DFT results

r2SCAN+SOC predicts that MoN2Zr (P-6m2) has a conventional cell volume of 43.89 Å³, a number of formula units Z of 1 and a volume per atom of 10.97 Å³. MACE-MPA-0 (machine-learned potential) gives D022 Al3Ta a cell volume (8 atoms) of 122.3 Å³. optB88-vdW gives WMo2 (P-3m1) a cell volume V (3 atoms) of 48.06 Å³ and a volume per atom of 16.02 Å³. DFT (r2SCAN) predicts that C2GdTa (R-3m) has a conventional cell volume (hexagonal axes, 12 atoms) of 160.6 Å³. DFT (PBEsol) predicts that Cr4IrRh3 (I4/mmm) has a volume of the unit cell of 200.1 Å³ and a number of formula units Z of 2. r2SCAN+rVV10 gives RhTe4Zr (P2/m) a cell volume (12 atoms) of 322.2 Å³. SCAN gives NbTa (P4/mmm) a cell volume of 36.43 Å³ and a number of atoms in the cell of 2. DFT (r2SCAN) predicts that CoFe2Ir6Zr3 (C2/m) (remark: doubtful: it relaxed to a cell whose proportions differ from the given one's by over 8%) has a cell volume V of 368.6 Å³ and a number of formula units Z of 2. LAK gives CaNO2Sb (I4/mcm) a unit cell volume of 245.3 Å³, a number of formula units Z of 4 and a volume per atom of 12.26 Å³. r2SCAN+rVV10 predicts that GeLaNi2Sb (P4/nmm) has a volume of the conventional unit cell (10 atoms) of 183.5 Å³. rev-vdW-DF2 gives Pd7Tl (Fm-3m) a volume of the unit cell of 511.4 Å³ and a number of atoms in the cell of 32. DFT (r2SCAN) gives IrSm (Pm-3m) a unit-cell volume (2 atoms) of 42.36 Å³.